triclinic Ga2Te11(NH2)2 (P1) was studied in HSE06+D3, where its volume of the conventional unit cell equals 450.3 Å³, its number of formula units Z equals 1 and its volume per atom equals 23.70 Å³. Within PET-MAD-S 1.6 (machine-learned potential), CuSn4 (Ccce) (remark: doubtful) is found to have a volume of the conventional unit cell (20 atoms) of 498.6 Å³. Within r2SCAN meta-GGA, rhombohedral Ba2Zn15Ga2 (R-3m) is found to have a volume of the conventional unit cell (hexagonal axes) of 1001 Å³ and a number of atoms in the cell of 57. PrErFeSi2 (C2/m) was studied in DFT (PBE), where its volume of the conventional unit cell equals 400.2 Å³ and its number of atoms in the cell equals 20. rock-salt TaC (Fm-3m) was studied in r²SCAN+rVV10, where its volume of the conventional unit cell equals 88.40 Å³ and its number of atoms in the cell equals 8. Within revTPSS, triclinic Mg4ZrSnSi2N8 (P1) is found to have a volume of the conventional unit cell (16 atoms) of 198.4 Å³ and a volume per atom of 12.40 Å³. Within r2SCAN meta-GGA, orthorhombic MnAu2Ga (Pmmm) is found to have a volume of the conventional unit cell (Z = 1) of 66.13 Å³. Within r²SCAN+rVV10, orthorhombic Nb11Fe (Immm) is found to have a volume of the conventional unit cell of 412.1 Å³ and a number of atoms in the cell of 24. Within DFT (PBEsol), orthorhombic BaTa2O6 (Pbam) is found to have a volume of the conventional unit cell (Z = 2) of 246.5 Å³. cubic NiSeO (P213) was studied in r2SCAN meta-GGA, where its volume of the conventional unit cell equals 153.8 Å³ and its number of formula units Z equals 4. monoclinic PbSn2ZnSe4 (Cm) was studied in r²SCAN+rVV10+SOC, where its volume of the conventional unit cell (Z = 2) equals 443.0 Å³. Within AM05, orthorhombic TiRuW2N4 (Amm2) is found to have a volume of the conventional unit cell of 157.4 Å³ and a number of atoms in the cell of 16. Sr4PdPt3As4 (C2) was studied in r2SCAN meta-GGA, where its volume of the conventional unit cell equals 557.7 Å³, its number of atoms in the cell equals 24 and its volume per atom equals 23.24 Å³. Sn2Se3 (C2/m) was studied in HSE06+D3(BJ), where its volume of the conventional unit cell (10 atoms) equals 245.5 Å³ and its volume per atom equals 24.55 Å³. Within r²SCAN+rVV10, rhombohedral NaFeSe2 (R3) is found to have a volume of the conventional unit cell (hexagonal axes, Z = 9) of 972.0 Å³. Within DFT-LDA, trigonal Ru2Al3 (P-3m1) is found to have a volume of the conventional unit cell of 74.28 Å³ and a number of atoms in the cell of 5. triclinic C22H16N2O14 (P-1) was studied in r²SCAN+rVV10, where its volume of the conventional unit cell (54 atoms) equals 506.0 Å³. trigonal Zr2PtAl3 (P3m1) was studied in BLYP, where its volume of the conventional unit cell equals 117.0 Å³ and its number of atoms in the cell equals 6. Within PBE+U, Cr2TaNbO8 (Amm2) is found to have a volume of the conventional unit cell of 272.2 Å³ and a number of atoms in the cell of 24. cubic SrRuO3 (Pm-3m) was studied in DFT (PBEsol), where its volume of the conventional unit cell equals 59.97 Å³, its number of atoms in the cell equals 5 and its volume per atom equals 11.99 Å³. tetragonal Sn2SSe (P4/mmm) was studied in DFT (PBEsol), where its volume of the conventional unit cell equals 99.93 Å³, its number of atoms in the cell equals 4 and its volume per atom equals 24.98 Å³. Within r2SCAN meta-GGA, triclinic Ag2HfTiO5 (P1) is found to have a volume of the conventional unit cell of 972.7 Å³ and a number of formula units Z of 8. Within HSE06 hybrid DFT, pyrite-type SiO2 is found to have a volume of the conventional unit cell of 86.90 Å³ and a number of formula units Z of 4. tetragonal Cs2PbBrF5 (I4mm) was studied in r²SCAN+rVV10, where its volume of the conventional unit cell equals 408.2 Å³ and its number of formula units Z equals 2. trigonal W5FeB18 (P3m1) was studied in r2SCAN meta-GGA, where its volume of the conventional unit cell (24 atoms) equals 216.0 Å³. β-CeZnPO was studied in r2SCAN meta-GGA, where its volume of the conventional unit cell (hexagonal axes, 24 atoms) equals 430.8 Å³. Within DFT (PBEsol), tetragonal Ba4Ga4Al3Si (I-42m) is found to have a volume of the conventional unit cell (24 atoms) of 639.2 Å³. cubic LiZr2Pb (Fm-3m) was studied in r2SCAN meta-GGA, where its volume of the conventional unit cell equals 342.1 Å³ and its number of formula units Z equals 4. orthorhombic AlB3N2P2 (Imm2) was studied in PBE+D3(BJ), where its volume of the conventional unit cell (16 atoms) equals 224.7 Å³. Within MACE-MPA-0 (machine-learned potential), tetragonal MoO3 (P4/nmm) is found to have a volume of the conventional unit cell (8 atoms) of 118.6 Å³ and a volume per atom of 14.82 Å³. Within r2SCAN meta-GGA, ZnGaAlO4 (P4322) is found to have a volume of the conventional unit cell of 276.1 Å³, a number of atoms in the cell of 28 and a volume per atom of 9.860 Å³. trigonal Be3Hg2ZnS6 (P3m1) was studied in sX-LDA, where its volume of the conventional unit cell equals 220.3 Å³ and its number of atoms in the cell equals 12.